Simulation summary

Ti₈In₄CN₃ (No. 164) was studied in DFT (r2SCAN), where its energy above hull equals 0.0 meV/atom, its cohesive energy equals 5.42 eV/atom, its states at Fermi level equals 0.54 per eV per atom, its unenhanced Sommerfeld coefficient equals 20.3 mJ/(mol K²) and its density equals 6.41 g/cm³. MgPt6Zn (P4/mmm) was studied in DFT (r2SCAN), where its energy above hull equals 0.0 meV/atom, its cohesive energy equals 5.16 eV/atom, its states at Fermi level equals 0.93 per eV per atom, its unenhanced Sommerfeld coefficient equals 17.60 mJ/(mol K²), its density equals 17.48 g/cm³ and its formation energy with spin-orbit coupling equals -0.467 eV/atom. Within DFT (r2SCAN), Mg₄AgIn₃ (No. 123) is found to have an energy above hull of 12 meV/atom, a cohesive energy of 2.26 eV/atom, a states at Fermi level of 0.37 per eV per atom, an unenhanced Sommerfeld coefficient of 6.96 mJ/(mol K²) and a density of 5.28 g/cm³. Within DFT (r2SCAN), Pd₃B (No. 182) is found to have an energy above hull of 14 meV/atom, a cohesive energy of 4.87 eV/atom, a states at Fermi level of 0.34 per eV per atom, an unenhanced Sommerfeld coefficient of 3.24 mJ/(mol K²) and a density of 10.33 g/cm³. In experiments on Pd3B (Pnma), the density is 10.925 g/cm³ (X-ray). Sc₂Co₂Al (No. 65) was studied in DFT (r2SCAN), where its energy above hull equals 112 meV/atom, its cohesive energy equals 4.51 eV/atom, its states at Fermi level equals 0.52 per eV per atom, its unenhanced Sommerfeld coefficient equals 6.10 mJ/(mol K²) and its density equals 4.71 g/cm³. CaMgAu₆ (No. 123) was studied in DFT (r2SCAN), where its energy above hull equals 75 meV/atom, its cohesive energy equals 3.48 eV/atom, its states at Fermi level equals 0.33 per eV per atom, its unenhanced Sommerfeld coefficient equals 6.32 mJ/(mol K²), its density equals 14 g/cm³ and its formation energy with spin-orbit coupling equals -0.447 eV/atom. YZrRu₂ (No. 225) was studied in DFT (r2SCAN), where its energy above hull equals 40 meV/atom, its cohesive energy equals 6.11 eV/atom, its states at Fermi level equals 0.40 per eV per atom, its unenhanced Sommerfeld coefficient equals 3.80 mJ/(mol K²) and its density equals 8.67 g/cm³. Within DFT (r2SCAN), Ni₂Rh₃Pt₄ (No. 12) is found to have an energy above hull of 30 meV/atom, a cohesive energy of 5.42 eV/atom, a states at Fermi level of 1.16 per eV per atom, an unenhanced Sommerfeld coefficient of 24.66 mJ/(mol K²), a density of 15.98 g/cm³ and a formation energy with spin-orbit coupling of -0.052 eV/atom. Within r²SCAN+rVV10, Cr₅Te₈ (No. 164) is found to have an energy above hull of 12 meV/atom, a cohesive energy of 3.41 eV/atom, a states at Fermi level of 0.32 per eV per atom, an unenhanced Sommerfeld coefficient of 9.6 mJ/(mol K²), a density of 6.46 g/cm³ and a formation energy with spin-orbit coupling of -0.429 eV/atom. Within r²SCAN+U, CuNiTeO₆ (No. 102) is found to have an energy above hull of 102 meV/atom, a states at Fermi level of 0.07 per eV per atom, an unenhanced Sommerfeld coefficient of 1.44 mJ/(mol K²), a density of 6.27 g/cm³ and a formation energy with spin-orbit coupling of -0.892 eV/atom. Within DFT (r2SCAN), Cu₃TiS₄ (No. 215) is found to have an energy above hull of 20 meV/atom, a cohesive energy of 4.27 eV/atom, a states at Fermi level of 0.88 per eV per atom, an unenhanced Sommerfeld coefficient of 16.56 mJ/(mol K²) and a density of 3.77 g/cm³. TiH2S (R3m) was studied in DFT (r2SCAN), where its energy above hull equals 61 meV/atom, its cohesive energy equals 3.85 eV/atom, its states at Fermi level equals 0.10 per eV per atom, its unenhanced Sommerfeld coefficient equals 0.92 mJ/(mol K²) and its density equals 3.66 g/cm³.